Simulation summary

tetragonal Mg14CdZnO16 (space group P4/mmm, no. 123) | r2SCAN | pressure coefficient dω/dp of the highest optical phonon: 6.6 cm-1/GPa | mode Grüneisen parameter of the highest-frequency phonon: 1.68 | lowest mode gamma of vibrations at 50 cm-1 or higher: 0.2 | modulus of volume elasticity: 166 GPa
rhombohedral AgBiS2 (space group R-3m, no. 166) | r2SCAN | pressure coefficient dω/dp of the highest optical phonon: 4.6 cm-1/GPa | mode Grüneisen parameter of the highest-frequency phonon: 1.21 | lowest mode gamma of vibrations at 50 cm-1 or higher: 1.13 | modulus of volume elasticity: 67 GPa
orthorhombic Ca2BiO4 (space group Pbam, no. 55) | r2SCAN | pressure coefficient dω/dp of the highest optical phonon: 4.7 cm-1/GPa | mode Grüneisen parameter of the highest-frequency phonon: 1.04 | lowest mode gamma of vibrations at 50 cm-1 or higher: 0.4 | modulus of volume elasticity: 109 GPa
rhombohedral MnSO3 (space group R-3, no. 148) | r²SCAN+U | pressure coefficient dω/dp of the highest optical phonon: 5.7 cm-1/GPa | mode Grüneisen parameter of the highest-frequency phonon: 0.40 | lowest mode gamma of vibrations at 50 cm-1 or higher: -1.5 | modulus of volume elasticity: 68 GPa